DFT results

1. Si (110) with a CuCl (110) overlayer, coincidence cell 2: HSE06 (remark: this method missed its lab check) ΔE_c (film relative to the substrate) 1.59 eV
2. B₆P (101̄1) with a cubic C (110) overlayer: r2SCAN+rVV10 with HSE06 band edges ΔE_c (film relative to the substrate) 2.74 eV